According to r2SCAN+rVV10, a (10-10) slab of GaO(OH) (P6<sub>3</sub>mc) (remark: the crystal distorts in a learned potential) has a surface semilocal EA of 3.27 eV and a semilocal ionisation potential IP = E<sub>vac</sub> − E<sub>V</sub> of 7.49 eV.